Ag2CrS6Ti2 (No. 12) by r2SCAN → electric field gradient (EFG) Vzz at titanium nuclei 2.21 ×10²¹ V/m², titanium electric field gradient (EFG) asymmetry parameter 0.65, abs(CQ) for Ti 13.2 MHz, frequency of the uppermost Ti NQR line 2.70 MHz
GePtTe (No. 198) by HSE06 → calculated energy band gap 0.53 eV
Au4Ba2MgSb3 (No. 115) by r2SCAN+rVV10 → abs(CQ) for Mg 2.79 MHz, frequency of the uppermost Mg NQR line 0.836 MHz
BeSeO3·H2O (No. 19), Li_{Be}, in the growth that favours it most by r2SCAN with HSE06 band edges → E_f(q = +1, EF = E_VBM) 1.52 eV, E_f(q = 0, EF = E_VBM) 1.52 eV, E_f(q = -1, EF = E_VBM) 3.38 eV
Co2Sc3Si7 (No. 65) by r2SCAN → ε′(633 nm) 1.6, optical dielectric constant (imaginary part, 633 nm) 27
Bi2S6SbSc (No. 1), +2.4% uniaxial strain along [001], other dimensions held by HSE06 → calculated direct gap Eg,dir 2.547 eV
AlAs6B2GaIn2 (No. 1) by PET-OMat-S (machine-learned potential) → lowest zone-centre optic mode frequency (negative when imaginary) 58.96 cm⁻¹
Ba2Mg3Si (No. 166) by SevenNet-0 (machine-learned potential) → G_VRH 12.87 GPa, Young's modulus (Voigt–Reuss–Hill average) 33.85 GPa, c11 49.83 GPa, c12 24.18 GPa, c13 21.39 GPa, c33 41.86 GPa